Crystal, Symmetry, Theory, Result
rhombohedral HoOF, R-3m, SevenNet-l3i5 (machine-learned potential), "volume of the unit cell (hexagonal axes, Z = 6) 237.9 Å³"
trigonal Fe5S6 (iron sulfide), P-31c, DFT (r2SCAN), volume of the unit cell (Z = 2) 288.0 Å³
monoclinic intermetallic CuAl6, C2/m, BEEF-vdW, volume of the unit cell (14 atoms) 218.9 Å³
YAgSn2, P4/mmm, DFT (r2SCAN), volume of the unit cell 93.92 Å³; number of formula units Z 1
monoclinic Ag2CdSnTeS2Se, Cm, DFT (r2SCAN), volume of the unit cell 440.1 Å³; number of atoms in the cell 16
orthorhombic intermetallic Zr3Co3Zn2Hg, Amm2, DFT-PBEsol, volume of the unit cell 557.9 Å³; number of atoms in the cell 36
cubic Co3PbN (cobalt lead nitride), Pm-3m, PET-OMat-S (machine-learned potential), volume of the unit cell (5 atoms) 60.94 Å³
zinc-blende SiGe, F-43m, DFT-PBE, volume of the unit cell 179.8 Å³; number of formula units Z 4; volume per atom 22.48 Å³